Calculated properties

Mn2Au3 (C2/m) by r2SCAN meta-GGA => DOS at the Fermi level (SOC included) 0.29 per eV per atom
SrP (P-62m, hexagonal) by HSE06+D3 => calculated minimum vertical gap between the valence and conduction bands 1.83 eV, density 3.66 g/cc, formation energy with respect to competing phases -10 meV per atom
manganese (I4/mmm, tetragonal) by r2SCAN meta-GGA => bulk resistivity times mean free path along the axis where the product is largest 7.73 ×10⁻¹⁶ Ω m²
W2Se3S (P-6m2, hexagonal) by r2SCAN+rVV10 => Bader volume averaged over W sites 13.8 Å³, Bader volume averaged over Se sites 23.5 Å³, Bader volume averaged over S sites 21.8 Å³
SrIrIn2 (Cmcm, orthorhombic) by r2SCAN+rVV10 => bulk elastic modulus 65 GPa
β-Ti2Be17 by r2SCAN meta-GGA => spectral width of the hyperbolic regime 0.00 eV, avg. Im ε_inter for λ from 800 to 2500 nm 36
CsBeAs (P63/mmc, hexagonal) by r2SCAN+rVV10 => direction-averaged hole mass mh (harmonic mean) 0.339 m_0, energy per atom referenced to the C2/m structure 103.0 meV per atom
C12H8CdN2O5 (P-1) by r2SCAN+rVV10 => bulk elastic modulus 33 GPa
LaPdCuAl5 (Imm2, orthorhombic) by r2SCAN meta-GGA => bulk resistivity times mean free path along the axis where the product is largest 20.7 ×10⁻¹⁶ Ω m²
LaPtAuZn2 (P4/nmm, tetragonal) by PET-OMAD-S (machine-learned potential) (remark: doubtful: it relaxed to a cell whose proportions differ from the given one's by over 8%) => formation energy per atom -0.65 eV per atom
NbMoN3 (Cmcm, orthorhombic), (061) surface plane by r2SCAN meta-GGA => specific surface energy 1.40 J/m2
Ag5Au6Sb (Immm) by r2SCAN meta-GGA => 400–700 nm absorption cross section per volume of a sphere in water in the small-particle limit 23 μm²/μm³, 700–1350 nm absorption cross section per volume of a sphere in water in the small-particle limit 2.6 μm²/μm³